Q: What does DFT-HSE06 give for SnCa6GeO2 (Pmma, no. 51)?
A: The unit-cell volume (20 atoms) is 436.4 Å³.